Simulation summary

- YSO (No. 64): r2SCAN unit-cell volume (Z = 8) 398.2 Å³, volume per atom 16.59 Å³
- SnTiSe4 (No. 112): r2SCAN unit cell volume (12 atoms) 360.8 Å³, volume per atom 30.06 Å³